DFT results

RbH (P63/mmc) was studied in r²SCAN+D4, where its volume of the conventional unit cell equals 103.7 Å³ and its number of formula units Z equals 2.
Within r²SCAN+rVV10, SeTe7Zn8 (F-43m, No. 216) is found to have a volume of the conventional unit cell of 1754 Å³ and a number of formula units Z of 4.